Computed values

According to rVV10, C6H14Cl2N2O2Zn in P-1, triclinic has a distance from Zn to its farthest first-shell neighbor of 2.281 Å.